- Ti₃Se₄ [P6₃/m]: DFT-r2SCAN unit cell volume 305.3 Å³, number of atoms in the cell 14
- HfSi [Cmcm]: DFT-r2SCAN volume of the conventional unit cell (8 atoms) 135.0 Å³, volume per atom 16.87 Å³
- SnGePAs [R3m]: DFT (LDA) volume of the conventional unit cell (hexagonal axes) 283.3 Å³, number of formula units Z 3
- Al₂GaP₂As [P3m1]: DFT-r2SCAN volume of the conventional unit cell 127.1 Å³, number of formula units Z 1
- BaGaSnSb₃ [P2₁/m]: PET-OMAD-S (machine-learned potential) (remark: doubtful: it relaxed to a cell whose proportions differ from the given one's by over 8%) unit cell volume (12 atoms) 372.5 Å³
- RbCuTiN₂ [P4̄m2]: DFT-PBEsol unit-cell volume 81.48 Å³, number of atoms in the cell 5
- CaLaCrTiO₆ [Pc]: DFT-r2SCAN conventional cell volume (Z = 2) 229.6 Å³
- K₂TaNbO₆ [P4/mmm]: MACE-MPA-0 (machine-learned potential) unit cell volume (10 atoms) 132.2 Å³
- NaBrF [I4/mmm]: SevenNet-l3i5 (machine-learned potential) unit cell volume (12 atoms) 239.6 Å³
- LaPt2 [I41/amd]: DFT-r2SCAN unit-cell volume 278.2 Å³, number of atoms in the cell 12
- K₂MgSnS₄ [I4̄2m]: DFT-r2SCAN conventional cell volume 401.2 Å³, number of formula units Z 2, volume per atom 25.07 Å³
- Rb₃TlNp₂Te₆ [C2/m]: r2SCAN+rVV10 conventional cell volume 931.0 Å³, number of formula units Z 2
- In₂Ga₃As₂Sb₃ [R3m]: DFT-HSE06 unit-cell volume (hexagonal axes, 30 atoms) 865.8 Å³, volume per atom 28.86 Å³
- cubic perovskite TlMnCl₃: DFT-PBEsol conventional cell volume (5 atoms) 118.5 Å³, volume per atom 23.69 Å³
- Rh₂Pd₆Zn₆Te [P4mm]: DFT-r2SCAN volume of the conventional unit cell (15 atoms) 224.4 Å³
- NbCrPt₂ [P4/mmm]: DFT-r2SCAN conventional cell volume (Z = 1) 60.84 Å³, volume per atom 15.21 Å³
- Ta₂NbN₃ [P3̄m1]: DFT-PBEsol unit cell volume 127.2 Å³, number of atoms in the cell 12
- ScVO₄ [P2/c]: r2SCAN+U volume of the conventional unit cell (Z = 2) 122.5 Å³, volume per atom 10.21 Å³
- Sb₂S₃ [Pna2₁]: r2SCAN+rVV10 cell volume V (20 atoms) 547.6 Å³
- Li₂InGaSe₂Te₂ [P1]: PET-OMAD-S (machine-learned potential) conventional cell volume 437.2 Å³, number of atoms in the cell 16
- Mg₃FeS₄ [Pm3̄m]: DFT-r2SCAN conventional cell volume 136.6 Å³, number of atoms in the cell 8
- K₅AgS₃ [P6̄2m]: DFT-PBEsol volume of the conventional unit cell (9 atoms) 287.8 Å³
- Mo₄MnSiB₂ [I4/mcm]: DFT-r2SCAN unit cell volume 387.5 Å³, number of formula units Z 4, volume per atom 12.11 Å³
- rocksalt CsCl [Fm3̄m]: PET-OMAD-S (machine-learned potential) unit cell volume (Z = 4) 326.9 Å³, volume per atom 40.87 Å³
- Ba₂SrSeO₆ [Fm3̄m]: PET-OMat-S+D3(BJ) (machine-learned potential) cell volume (40 atoms) 597.0 Å³
- Ca₂CuSe₃ [P3m1]: DFT-r2SCAN cell volume 1870 Å³, number of atoms in the cell 78, volume per atom 23.98 Å³
- TlAlSi₃P₄ [Cm]: r2SCAN+rVV10 volume of the unit cell (Z = 2) 423.0 Å³
- Pb₂Hg₃Se₅ [I4̄m2]: DFT (LDA) unit cell volume 626.2 Å³, number of atoms in the cell 20
- rock-salt PbSe [Fm-3m]: DFT-PBEsol unit cell volume 237.2 Å³, number of atoms in the cell 8
- TaPt2 [Immm]: HSEsol unit cell volume (Z = 2) 92.20 Å³, volume per atom 15.37 Å³
- ZrS₂ [P6₃mc]: rVV10 unit-cell volume (Z = 2) 140.2 Å³
- PbAl₂S₄ [Cccm]: DFT-r2SCAN volume of the conventional unit cell 655.2 Å³, number of atoms in the cell 28